Simulation summary

DFT-r2SCAN predicts that Eu2SbH (P4/nmm) has a formation energy from the elements of -1.08 eV per atom. WC gives Mg3BN3 (P4/mmm) (remark: doubtful: it includes the strain energy of another functional's geometry) a formation energy from the elements of -0.88 eV per atom. DFT-r2SCAN predicts that Sc2OSe2 (Pnma) has a formation energy from the elements of -2.54 eV per atom. DFT-r2SCAN predicts that Ga3Mn2Ti4C3 (C2/c) has a formation energy from the elements of -0.61 eV per atom. DFT-PBEsol predicts that Na2BaGeSSe3 (Cmc21) has a formation energy from the elements of -1.13 eV per atom. DFT (LDA) gives carbon dioxide (P42/mnm) (remark: doubtful: it includes the strain energy of another functional's geometry) a formation energy from the elements of -1.40 eV per atom. DFT (LDA) gives TaTi2 (I4/mmm) a formation energy from the elements of 0.09 eV per atom. DFT-HSE06 predicts that Bi2(SeO3)2(SeO4) (C2/c) has a formation energy from the elements of -0.91 eV per atom. r2SCAN+SOC gives Sn2TiY3N2 (P3m1) a formation energy from the elements of -1.21 eV per atom. DFT-r2SCAN predicts that Cu2Ni4Si7 (C2/m) has a formation energy from the elements of -0.31 eV per atom. DFT-r2SCAN predicts that Sr8Ga3N8 (C2/m) has a formation energy from the elements of -0.76 eV per atom. DFT-HSE06 gives AlFe6Si5 (Immm) (remark: doubtful: it includes the strain energy of another functional's geometry) a formation energy from the elements of -0.02 eV per atom. DFT-r2SCAN predicts that SnMg2Ba (P4/nmm) has a formation energy from the elements of -0.51 eV per atom. r2SCAN+rVV10 gives Li2Tl3NpSe6 (C2/m) a formation energy from the elements of -0.85 eV per atom. r2SCAN+rVV10 gives Bi2YLiCs2 (Ibam) a formation energy from the elements of -0.78 eV per atom. optB88-vdW predicts that Ni5Pr (P6/mmm) has a formation energy from the elements of -0.30 eV per atom. In experiments on it, the formation enthalpy is -160.6 kJ/mol (CaCu5 type). DFT-r2SCAN gives Zn5Cu6Si (Cmmm) a formation energy from the elements of -0.07 eV per atom. DFT-r2SCAN predicts that GaY3O (Pm-3m) has a formation energy from the elements of -1.55 eV per atom. AM05 predicts that Ti3HfC4 (Cmmm) (remark: doubtful: it includes the strain energy of another functional's geometry) has a formation energy from the elements of -0.86 eV per atom. DFT-r2SCAN gives GaAg2Mg7 (P3m1) a formation energy from the elements of -0.07 eV per atom. DFT-r2SCAN gives Hg2CdCo6Si3 (Cmmm) (remark: doubtful: a missing or small moment may come from starting with too little spin, or none) a formation energy from the elements of -0.02 eV per atom. DFT-PBEsol predicts that K6F4BrCl (C2/m) has a formation energy from the elements of -2.43 eV per atom. DFT-r2SCAN predicts that Al2NbHf3C2 (P3m1) has a formation energy from the elements of -0.73 eV per atom. SevenNet-l3i5 (machine-learned potential) gives Ga8Ni3CoSr4 (Cm) a formation energy from the elements of -0.45 eV per atom.